First-principles data

With PET-OMat-S (machine-learned potential), we obtain for HfZrGe2O8 (space group C222) a unit-cell volume of 305.2 Å³, a number of formula units Z of 2 and a volume per atom of 12.72 Å³.
Calculations on KMnS2 (space group C2/c) with DFT (PBE) yield a unit-cell volume of 396.4 Å³ and a number of atoms in the cell of 16.
With DFT-LDA, we obtain for Sn3STe2 (space group I4/mmm) a unit-cell volume (12 atoms) of 337.8 Å³ and a volume per atom of 28.15 Å³.
With MACE-MPA-0 (machine-learned potential), we obtain for TiHfCN (space group P4/mmm) a unit-cell volume (Z = 1) of 44.26 Å³.